formula  space group  method  remark  result
Pd2AsTe  P-6m2  MACE-MPA-0 (machine-learned potential)  -  cell volume V (4 atoms) 80.29 Å³
LaYNi8Ge2  Immm  HSE  -  unit cell volume 339.4 Å³; number of formula units Z 2
TaNi  P4/nmm  MS-B86bl  -  unit-cell volume (4 atoms) 56.64 Å³
Na2SrPbI6  R3  r²SCAN  -  volume of the unit cell (hexagonal axes) 1262 Å³; number of formula units Z 3
Cd2Mn3O8  C2/m  GGA-PBEsol  not the ground state  unit cell volume (26 atoms) 288.5 Å³
Co2OS  P-6m2  GGA-PBE  -  unit cell volume 41.81 Å³; number of formula units Z 1; volume per atom 10.45 Å³
SrCaSn2O6  Fm-3m  revTPSS  -  conventional cell volume 536.2 Å³; number of formula units Z 4
MgSn2Se2Te  P3m1  r²SCAN  -  volume of the conventional unit cell (6 atoms) 163.3 Å³